- SrWO₄(001)/ZnO(112̄0): r²SCAN+rVV10 with HSE06 band edges VBO (film relative to the substrate) -1.14 eV, CBO (film relative to the substrate) 2.29 eV
- PbHfS₃ in R3c, #161: r²SCAN+rVV10 modulus of elasticity in shear 31 GPa, Young's modulus 81 GPa
- Cs₂Cu₂Cl₂IBr in Amm2, #38, uniaxial strain ∥ [001]: +4.5%: PBEsol minimum optical phonon frequency ω_min at the Γ point (imaginary modes negative) 34.90 cm^-1
- Ba₄Pt₃Cu in Pmm2, #25: r2SCAN (remark: metallic, and in good metals electrons carry most of the heat) Pugh ratio (K/G) 2.30, longitudinal sound velocity 2.72 km s⁻¹, transverse elastic wave velocity vt 1.43 km s⁻¹, mean sound velocity vm 1.60 km s⁻¹, Debye characteristic temperature 153 K, minimum lattice thermal conductivity 0.32 W/(m·K)